Simulation summary

According to DFT (r2SCAN), GdPd7B (F-43m) (remark: the magnetic order is undecided) has a total magnetic moment per formula unit of 7.12 μB.

According to DFT-PBEsol, Er3InO (Pm-3m) (remark: another spin order may be lower) has a total magnetic moment per formula unit of 7.13 μB.

According to DFT (r2SCAN), Bi2TiO5 (P21) has a total magnetic moment per formula unit of 0.00 μB.

According to DFT-PBE, Ba2SbI (R-3m) has a total magnetic moment per formula unit of 0.00 μB.